Computed values

MnFe2Ni3 (Amm2) by HISS (remark: another spin order may be lower) => total magnetic moment per formula unit 11.73 μB
YNi2Sb (P63/mmc) by r2SCAN meta-GGA => total magnetic moment per formula unit 0.4 μB
K$_{3}$CrO$_{8}$ (I$\bar{4}$2m, No. 121) by vdW-DF2 => total magnetic moment per formula unit 1.00 μB
NaV$_{4}$O$_{10}$ (P2$_{1}$/c, No. 14) by r²SCAN+U (remark: the magnetic order is undecided) => total magnetic moment per formula unit 1.00 μB
Zr$_{4}$InC$_{3}$ (P6$_{3}$/mmc, No. 194) by r2SCAN meta-GGA => total magnetic moment per formula unit 0.00 μB
MgGaSe2Br (I-42d) by r²SCAN+rVV10 => total magnetic moment per formula unit 0.00 μB
Co$_{2}$AgAl (P$\bar{6}$m2, No. 187) by HISS (remark: another spin order may be lower) => total magnetic moment per formula unit 3.86 μB
Mn$_{2}$UO$_{6}$ (P312, No. 149) by r²SCAN+U => total magnetic moment per formula unit 2.00 μB